Computed values

DFT-HSE06 run on AuSi₄P₂ (No. 12) finished: volume of the unit cell (Z = 2) = 247.4 Å³
EAM (force field) run on B19 TiPt (No. 51) finished: unit cell volume = 64.88 Å³, number of atoms in the cell = 4, volume per atom = 16.22 Å³
DFT-r2SCAN run on LaAuAl4 (Cmcm) finished: cell volume V = 478.3 Å³, number of atoms in the cell = 24
DFT (LDA) run on Cs₂PbCl₃I (No. 107) finished: volume of the conventional unit cell = 532.4 Å³, number of atoms in the cell = 14
DFT-HSE06 run on CaRhAl4Si2 (P4/mmm) finished: cell volume V = 141.9 Å³, number of formula units Z = 1
r2SCAN+rVV10 run on Cd₅Te₄Cl₂ (No. 115) finished: cell volume V = 352.9 Å³, number of formula units Z = 1
DFT-PBEsol run on In₅N₂As₂Sb (No. 8) finished: unit-cell volume = 461.5 Å³, number of atoms in the cell = 20
DFT (LDA) run on Sn₂GeSi₅ (No. 35) finished: unit cell volume = 364.5 Å³, number of atoms in the cell = 16, volume per atom = 22.78 Å³
DFT-HSE06 run on PbBiCuTeSe₂ (No. 62) finished: conventional cell volume (Z = 4) = 654.5 Å³, volume per atom = 27.27 Å³
DFT-HSE06 run on Sc3InGaN5 (Imm2) finished: unit cell volume (20 atoms) = 223.6 Å³
DFT-r2SCAN run on BaMgCuSn₂ (No. 119) finished: cell volume V = 265.0 Å³, number of atoms in the cell = 10, volume per atom = 26.50 Å³
MACE-MPA-0+D3(BJ) (machine-learned potential) run on AlB₃N₄ (No. 187) finished: unit-cell volume (Z = 1) = 84.50 Å³, volume per atom = 10.56 Å³
r2SCAN+rVV10 run on NaTlO (No. 59) finished: conventional cell volume (6 atoms) = 116.5 Å³
PET-OMat-S (machine-learned potential) run on Li₃MgRu₄Zn₄ (No. 8) finished: volume of the conventional unit cell (24 atoms) = 332.1 Å³, volume per atom = 13.84 Å³
WC run on Na₂Li₂CaP₂ (No. 166) finished: volume of the unit cell (hexagonal axes) = 409.1 Å³, number of formula units Z = 3, volume per atom = 19.48 Å³
DFT-r2SCAN run on SrTiInSi2 (P21/m) finished: volume of the conventional unit cell = 1732 Å³, number of atoms in the cell = 80, volume per atom = 21.65 Å³